Ti₄CSb [C2/c, No. 15] / r²SCAN / energy above hull (E_hull) 106 meV/atom / cohesion energy 5.37 eV atom⁻¹ / DOS at the Fermi level 0.68 per eV per atom / unrenormalised electronic heat capacity coefficient 9.60 mJ/(mol K²) / crystallographic density D_x 5.69 g/cm³ / formation enthalpy with spin-orbit coupling -0.556 eV atom⁻¹